Computed values

Pd3Ca2Sb (P6_3/mmc); r²SCAN; unit cell volume: 240.9 Å³; number of formula units Z: 2
MoTa (I4/mmm); EAM (force field); unit cell volume (Z = 8): 266.5 Å³
TiSn2SiO8 (Pm); MACE-MPA-0 (machine-learned potential); unit cell volume (12 atoms): 130.8 Å³; volume per atom: 10.90 Å³
C13H15NO (P-1); r2SCAN+rVV10; unit cell volume (Z = 2): 495.0 Å³; volume per atom: 8.250 Å³
Ru2BaSrO6 (P4/mmm); PBEsol; unit cell volume: 122.9 Å³; number of formula units Z: 1
In2Ga5PAs6 (R3m); r²SCAN; unit cell volume (hexagonal axes, 42 atoms): 1007 Å³
zinc-blende InP; PBEsol; unit cell volume: 203.5 Å³; number of atoms in the cell: 8; volume per atom: 25.43 Å³
EuCeOS2 (P4/nmm); r²SCAN; unit cell volume (Z = 2): 216.5 Å³
FeMg3O4 (Pm-3m); mBEEF; unit cell volume: 75.48 Å³; number of formula units Z: 1
rhombohedral AlPrO3; r²SCAN; unit cell volume (hexagonal axes, Z = 6): 322.5 Å³
spinel Rh2CuS4; LDA; unit cell volume: 911.8 Å³; number of formula units Z: 8
Cs3TaSe2Po2 (Fmm2); PBEsol; unit cell volume (Z = 4): 1429 Å³
SnAuHf4N2 (P-6m2); SevenNet-l3i5 (machine-learned potential); unit cell volume (Z = 1): 132.5 Å³
HgZn2PBi (P4mm); PBE+D3(BJ); unit cell volume: 120.8 Å³; number of atoms in the cell: 5
LaTeF (R-3m); r²SCAN; unit cell volume (hexagonal axes, Z = 6): 517.1 Å³
Pt2GdGe2 (P4/nmm); PET-OMat-S (machine-learned potential); unit cell volume (10 atoms): 190.0 Å³